Q: What does HSE06 give for Fe2OBr3 (C2/m)?
A: The calculated E_g is 1.72 eV.

Task: estimate the GGA-PBEsol result for Sr2Au6In (Fm-3m) (under an applied pressure of 2 GPa).
Answer: calculated E_g 0.00 eV

Task: estimate the r2SCAN+U result for MgV8(PO4)12 (P1).
Answer: calculated E_g 0.77 eV

Task: estimate the PBEsol+SOC result for Zr2TaC2N (I4/mmm).
Answer: calculated E_g 0.00 eV

Task: estimate the evGW0@r2SCAN result for MgZrSe2 (P6_3/mmc).
Answer: calculated E_g 0.73 eV

Q: What does r²SCAN give for Sr3Ca (Pm-3m)?
A: The calculated E_g is 0.00 eV.

Q: What does HSEsol give for SrMg2Au (Cmcm)?
A: The calculated E_g is 0.00 eV.

Task: estimate the HSE06 result for NiH2P2O6·6H2O (P2_1/c).
Answer: calculated E_g 6.44 eV